compound, space group, method, result
Sc2VGaC, "P4/mmm, No. 123", r²SCAN, unit-cell volume (5 atoms) 80.65 Å³
CePtNi3Pd, "Imma, No. 74", SevenNet-0 (machine-learned potential), volume of the conventional unit cell 371.5 Å³; number of atoms in the cell 24; volume per atom 15.48 Å³
SbGa2Al3As6, "P3m1, No. 156", r2SCAN+SOC, volume of the conventional unit cell (12 atoms) 294.1 Å³
CuSc2SeS3, R-3m, r²SCAN, "volume of the unit cell (hexagonal axes, Z = 6) 868.1 Å³; volume per atom 20.67 Å³"
Mo3Co3SnGeSi2, "Pm, No. 6", PBEsol, volume of the unit cell (10 atoms) 143.5 Å³
Sr6HgRe12O48, P-3, r²SCAN, cell volume 1274 Å³; number of atoms in the cell 67
Y2FeMoCSi2, Cm, PBEsol, conventional cell volume (Z = 2) 225.1 Å³
Mg2PdPt4Zn3, "P4mm, No. 99", r²SCAN, volume of the conventional unit cell 291.0 Å³; number of formula units Z 2
Sr3V2H2O5, Immm, r²SCAN, unit cell volume 294.5 Å³; number of formula units Z 2
NaCl-type YP, -, PBE, unit cell volume 182.2 Å³; number of atoms in the cell 8; volume per atom 22.77 Å³
RhCu, "P-6m2, No. 187", CHGNet 0.3.0 (machine-learned potential), unit cell volume 26.52 Å³; number of formula units Z 1
SrRh2P2, "I4/mmm, No. 139", MS2, unit cell volume (Z = 2) 183.0 Å³
Nd3Te4, "I-43d, No. 220", PBE+D3, unit cell volume (Z = 4) 833.0 Å³
B2 AuZn, Pm-3m, SCAN, volume of the unit cell 30.73 Å³; number of formula units Z 1
LiNiCoO3, "C2/m, No. 12", r2SCAN+U, conventional cell volume (Z = 4) 203.5 Å³
NaNbS2, P-6m2, r²SCAN, cell volume V 71.62 Å³; number of atoms in the cell 4